Formula & Space group & Method & Remark & B/G ratio & Longitudinal speed of sound [km/s] & S-wave velocity VS [km/s] & Mean sound speed [km/s] & ΘD [K] & Lower limit of lattice thermal conductivity [W/m-K] \\
\hline
Al2MnHf6 & P-62m, hexagonal & r²SCAN & metallic, and in good metals electrons carry most of the heat & 1.79 & 4.08 & 2.31 & 2.57 & 283 & 0.66 \\
Na2ReCl6 & R-3 & r2SCAN+rVV10 & - & 1.67 & 2.89 & 1.67 & 1.85 & 191 & 0.42 \\
TaTiFeO6 & P4_2nm, tetragonal & r2SCAN+U & - & 2.09 & 7.60 & 4.11 & 4.59 & 616 & 1.8 \\
Al5Ir2Sr & Immm, orthorhombic & r²SCAN & metallic, and in good metals electrons carry most of the heat & 1.46 & 4.34 & 2.60 & 2.87 & 320 & 0.74 \\
Al4Zn3CuLa2 & P-4m2, tetragonal & r²SCAN & metallic, and in good metals electrons carry most of the heat & 1.70 & 5.14 & 2.95 & 3.28 & 362 & 0.84 \\
CrFeCuS4 & P4_122, tetragonal & r²SCAN & - & 2.11 & 5.98 & 3.23 & 3.60 & 422 & 1.1 \\
NiPd3As8 & R-3 & r²SCAN & metallic, and in good metals electrons carry most of the heat & 1.90 & 5.23 & 2.91 & 3.24 & 370 & 0.91 \\
Bi2ZnF8 & C2/m & r²SCAN & - & 2.90 & 3.92 & 1.90 & 2.14 & 262 & 0.72 \\
ordered Hf1.5Zr1.5Al & R32, rhombohedral & r²SCAN & metallic, and in good metals electrons carry most of the heat & 1.82 & 4.61 & 2.60 & 2.89 & 312 & 0.72 \\
Zr6Os7Ga16 & Fm-3m & r²SCAN & metallic, and in good metals electrons carry most of the heat & 2.66 & 4.87 & 2.43 & 2.73 & 321 & 0.84 \\
CaYAuSe3 & P21/m & r²SCAN & - & 2.35 & 3.58 & 1.86 & 2.09 & 213 & 0.48 \\
MgTa2B6 & P6/mmm & r²SCAN & metallic, and in good metals electrons carry most of the heat & 1.09 & 8.00 & 5.14 & 5.64 & 806 & 2.3 \\
Au4Mg2LaCa & R-3m, rhombohedral & r²SCAN & metallic, and in good metals electrons carry most of the heat & 2.35 & 3.17 & 1.65 & 1.85 & 195 & 0.45 \\
ScYTeO6 & P-31c, trigonal & r²SCAN & - & 2.03 & 6.96 & 3.80 & 4.24 & 538 & 1.5 \\
Fe6TiSi5 & Immm, orthorhombic & r²SCAN & metallic, and in good metals electrons carry most of the heat & 1.59 & 8.46 & 4.95 & 5.49 & 746 & 2.1 \\
BiSnZr & P4/nmm, tetragonal & r2SCAN+rVV10 & metallic, and in good metals electrons carry most of the heat & 1.57 & 4.21 & 2.47 & 2.74 & 280 & 0.60 \\